Computed values

compound  symmetry  system  theory  remark  result
BaAg2TiS4  I222  -  r²SCAN  without LO-TO splitting  highest Γ-point phonon frequency 409 cm⁻¹
Ba8Bi5Se  I-4  -  r2SCAN+rVV10  -  ⟨V_Bader⟩(Ba) 31.0 Å^3; ⟨V_Bader⟩(Bi) 56.7 Å^3; ⟨V_Bader⟩(Se) 45.3 Å^3
AgCo3NiO8  C2/m  -  r2SCAN+U  -  C11 264 GPa; C12 83.2 GPa; C13 51.5 GPa; C22 272 GPa; C23 51.0 GPa; C33 99.3 GPa
AuCaZn2  Cmcm  -  r²SCAN  -  unscreened Drude plasma energy 4.41 eV; minimum unscreened ħω_p over polarizations 3.09 eV; energy of the lowest-lying plasmon 11.11 eV; localised surface plasmon Q factor (−ε1/ε2) for 633 nm light 1.2; solar absorptance at zero transmittance 24 %; T_vis of a 10 nm film 31 %
baddeleyite-type HfO2  -  defect pair of an In substitutional on Hf and a Si substitutional on Hf  r²SCAN  -  trap level Et − Ev (0/1-) 0.48 eV
AtBr5Pb3  C2/m  -  r2SCAN+rVV10  -  average QTAIM charge of Pb 1.17 e; average QTAIM charge of At -0.41 e; average QTAIM charge of Br -0.62 e
AgScSe2  P-3m1  free holes  HSE06 + spin-orbit coupling  -  Seebeck coefficient S at T = 300 K and doping concentration 1e+18 cm⁻³ 347 μV K⁻¹; Seebeck coefficient S at T = 300 K and doping concentration 1e+19 cm⁻³ 165 μV K⁻¹; Seebeck coefficient S at T = 300 K and doping concentration 1e+20 cm⁻³ 59 μV K⁻¹; Seebeck coefficient S at T = 300 K and doping concentration 1e+21 cm⁻³ 68 μV K⁻¹
F2O3Pt2  P-1  -  r²SCAN  -  compression modulus 135 GPa
AlSb(110) [F-43m]/AlNbO4(110) [C2/m]  -  -  r2SCAN+rVV10  -  work of separation per unit area 0.788 J m⁻²; d_min (film–substrate) 1.85 Å; interfacial dipole energy 0.779 eV
Li2BaU2S7  I4/mmm  -  r²SCAN  -  ab-plane effective electron mass 5.0 m₀; electron effective mass along [001] 27 m₀
Bi2MgS4  Fd-3m  -  r2SCAN+rVV10  -  electron density-of-states effective mass 0.39 m₀; CB effective density of states at 300 K 6.1e+18 per cm³; energy of the next conduction band above the lowest one 0.13 eV; hole effective mass 0.90 m₀; valence band DOS mass 4.0 m₀; NV (300 K) 2e+20 per cm³
B6Ir12Sr  R-3m  recoil-free γ-ray resonance absorption by iridium-193  r²SCAN  -  ⟨δ⟩ relative to Ir metal -0.34 mm/s
GeO8Zr3  I-42m  vacancy on the Zr sublattice, site 4d at 0 0.5 0.25, in the growth that favours it most  r2SCAN with HSE06 band edges  -  formation energy for EF in the middle of the band gap 2.86 eV
Al8CoSr2  P4/mmm  -  r²SCAN  -  calculated bandgap 0.00 eV
wurtzite AlN  P63mc  Ge on Al's site next to Y on Al's site  HSE  shallow levels aren't counted  upper limit of the stable charge-state range 1 e
Al2Cu2Ni  C2/c  -  r²SCAN  -  volume per atom 12.2 Å3/atom
Ir2RhZn8  Immm  -  r²SCAN  -  orbital-resolved DOS at EF for Rh 4d (eV⁻¹ per Rh atom) 0.39; orbital-resolved DOS at EF for Ir 5d (eV⁻¹ per Ir atom) 0.39; orbital-resolved DOS at EF for Zn 3d (eV⁻¹ per Zn atom) 0.008
La6Ni6P17  I-43m  -  r²SCAN  -  relative increase in electrical resistivity with temperature at 300 K 0.37 % per K; electrical resistivity at 77 K 14 micro-ohm cm; lowest 8 nm nanowire resistivity among the three axes at 300 K 170 micro-ohm cm; current-weighted average electron MFP ⟨ℓ⟩ at 300 K 6.5 nm; Drude relaxation time at 300 K 21 fs; electronic heat conductivity λe at 300 K by the Wiedemann–Franz–Lorenz law 8.0 W m-1 K-1
GaH2P3O10·2H2O  P2/c  -  r2SCAN+rVV10  -  in-plane electron effective mass 0.51 m₀; electron density-of-states effective mass 0.51 m₀; CB effective density of states at 300 K 9.1e+18 per cm³; energy of the next conduction band above the lowest one 1.01 eV; hole effective mass 6.3 m₀; in-plane mh* 5.2 m₀
AsCa  P-62m  at 300 K  r2SCAN+rVV10  -  Λ_median of heat-carrying phonons 41 nm; median group speed of heat-conducting phonon modes 2.8 km s⁻¹; median relaxation time of heat-carrying phonons 12 ps
GeMnOSe  P4/nmm  -  r2SCAN+rVV10  -  energy above hull (E_hull) 444 meV/atom; cohesive energy per atom 4.00 eV atom⁻¹; calculated density 4.38 g/cc
Ra2PbO4  I4/mmm  -  r²SCAN  -  volume per atom 18.7 Å3/atom
Pb3SnTe4  P4/mmm  -  HSE06 + spin-orbit coupling  -  S (undoped, τ ∝ 1/DOS, 300 K) -58 μV K⁻¹; S (undoped, τ ∝ 1/DOS, 600 K) -59 μV K⁻¹; S (undoped, τ ∝ 1/DOS, 900 K) -55 μV K⁻¹
Br2PdTe  P-1  -  r2SCAN+rVV10  -  number of electrons in occupied 4d states per Pd atom 9.1; Pd 4d-band center vs. VBM (occupied states) -2.71 eV; number of electrons in occupied 5s states per Te atom 1.9; Te 5s-band center vs. VBM (occupied states) -11.24 eV; number of electrons in occupied 5p states per Te atom 3.6; Te 5p-band center vs. VBM (occupied states) -3.61 eV